First-principles data

With MACE-MPA-0 (machine-learned potential), we obtain for AuGaS2 (P3m1, no. 156) a unit cell volume of 90.01 Å³ and a number of atoms in the cell of 4.
Calculations on ZrCr5Ga2 (P-4m2) with SOGGA11 yield a unit cell volume of 113.1 Å³ and a number of formula units Z of 1.
Calculations on Cs2BrCl5 (P21/c) with hybrid DFT (HSE06) yield a unit cell volume (16 atoms) of 655.4 Å³.
Calculations on MgVO3 (Cmcm, no. 63) with HISS yield a volume of the unit cell (20 atoms) of 274.0 Å³.